{"formula": "CuAu2Fe", "sg": "P4/mmm", "xc": "r2SCAN", "volume of the conventional unit cell (4 atoms) [Å³]": 59.30}